DFT results

Crystal & Space group & Theory & Result \\
\hline
Bi2SnTe2 & R-3m & r2SCAN & conventional cell volume (hexagonal axes) 503.0 Å³; number of formula units Z 3 \\
monoclinic Pb$_{3}$Tb$_{14}$Se$_{24}$ & #5 & r2SCAN+rVV10 & conventional cell volume 2007 Å³; number of atoms in the cell 82 \\